DFT results

r²SCAN gives ScMg₃Au₂ (#26) a Fermi-level density of states g(EF) in the presence of SOC of 0.50 per eV per atom.